- VAu₃ (Pm3̄m, #221): vdW-DF-C09 unit-cell volume (4 atoms) 67.17 Å³
- Sc₅C (R3̄m, #166): r²SCAN unit-cell volume (hexagonal axes, 18 atoms) 388.4 Å³
- MnTaMoIr (P4/nmm, #129): rVV10 unit-cell volume 124.6 Å³, number of atoms in the cell 8, volume per atom 15.58 Å³
- ScPt₉Al₂ (P4/mmm, #123): r²SCAN unit-cell volume 180.7 Å³, number of formula units Z 1, volume per atom 15.06 Å³
- Co₄AlGa₃ (Im3̄m, #229): GGA-PBE unit-cell volume 189.8 Å³, number of formula units Z 2
- Si₉C (R3m, #160): GFN1-xTB (tight binding) unit-cell volume (hexagonal axes) 593.8 Å³, number of formula units Z 3
- Al₃PAs₂ (I4̄m2, #119): LDA unit-cell volume 260.1 Å³, number of atoms in the cell 12
- AlIn (Pm3̄m, #221): GGA-PBE unit-cell volume 45.06 Å³, number of atoms in the cell 2